Computed values

Task: estimate the rVV10 result for CaCsSCl (R3m).
Answer: unit cell volume (hexagonal axes, 12 atoms) 367.4 Å³

Task: estimate the DFT (PBE) result for AuAsO2 (P4mm).
Answer: cell volume (4 atoms) 57.76 Å³ and volume per atom 14.44 Å³

Q: What does DFT (r2SCAN) give for PtGa2SnO6 (R3)?
A: The cell volume (hexagonal axes) is 336.0 Å³, the number of atoms in the cell is 30 and the volume per atom is 11.20 Å³.

Task: estimate the DFT (PBEsol) result for Ga5Al2P4Sb3 (R3m).
Answer: unit cell volume (hexagonal axes) 998.2 Å³, number of formula units Z 3 and volume per atom 23.77 Å³

Task: estimate the DFT (PBEsol) result for SrCaBi6 (Amm2).
Answer: unit-cell volume 1457 Å³ and number of formula units Z 6

Task: estimate the DFT (r2SCAN) result for chalcopyrite zinc germanium arsenide (I-42d).
Answer: conventional cell volume 360.4 Å³ and number of formula units Z 4

Q: What does DFT (r2SCAN) give for PrY31Ag32 (Im-3m)?
A: The cell volume (128 atoms) is 3059 Å³.

Task: estimate the DFT (r2SCAN) result for Hg2SeS (P-4m2).
Answer: volume of the conventional unit cell 111.5 Å³, number of formula units Z 1 and volume per atom 27.89 Å³

Q: What does r2SCAN+rVV10 give for MgMnNi4Au2N2 (I4/mmm) (remark: not the ground state)?
A: The volume of the unit cell is 232.5 Å³ and the number of formula units Z is 2.

Task: estimate the PET-OMat-S (machine-learned potential) result for Hf2CuCo3 (P63/mmc).
Answer: cell volume 165.8 Å³ and number of formula units Z 2

Task: estimate the DFT (r2SCAN) result for Ni3Be4 (P42/mnm).
Answer: cell volume V (14 atoms) 129.5 Å³

Task: estimate the hybrid DFT (HSE06) result for MgLa2GaN (P4/mmm).
Answer: unit cell volume (5 atoms) 113.5 Å³